First-principles data

[r2SCAN meta-GGA] Fe8Rh3Al in Pm: largest atomic moment = 3.14 μB, magnetisation = 1.90 T, size of the spin polarisation at Fermi level = 50 %, lead of parallel spins over the best other order = 71.2 meV per magnetic atom